DFT results

crystal, space group, method, result
Ca2BiMnO6, No. 11, r²SCAN+U, main component Vzz of the EFG tensor at Bi -22.3 ×10²¹ V/m²; EFG asymmetry parameter η at the Bi site 0.45; Bi quadrupolar coupling magnitude 227 MHz; maximum bismuth nuclear quadrupole resonance (NQR) frequency 37.3 MHz; main component Vzz of the EFG tensor at Mn -2.48 ×10²¹ V/m²; EFG asymmetry parameter η at the Mn site 0.57
In4Al2N3Sb3, P3m1, r²SCAN+rVV10, a-axis lattice constant 3.292 angstrom; c-axis lattice parameter 26.26 angstrom; mass density 6.203 g/cm3; nearest-neighbor distance averaged over all atoms 2.318 angstrom; shortest In–X distance (X in the first shell) 2.090 angstrom; maximum distance from In to its first-shell neighbors 2.257 angstrom
CaAg2Se2, P-3m1, PET-OMAD-S (machine-learned potential), GH 20.95 GPa; Young's modulus (Voigt–Reuss–Hill average) 55.97 GPa; elastic tensor component C11 89.51 GPa; elastic tensor component C12 46.33 GPa; elastic tensor component C13 40.08 GPa; elastic tensor component C33 80.33 GPa
Zn2Ga10Sn, Fmmm, r2SCAN, unscreened plasma frequency 7.68 eV; √⟨v_F²⟩ 10.7 ×10⁵ m/s; ρ0λ product 9.49 ×10⁻¹⁶ Ω m²; minimum plasma frequency 7.02 eV; largest principal plasma frequency 8.33 eV; best-axis ρλ 8.35 ×10⁻¹⁶ Ω m²